## hexagonal BiTeCl (space group P63mc, hexagonal)
SevenNet-0+D3(BJ) (machine-learned potential) results
unit cell volume (6 atoms): 194.9 Å³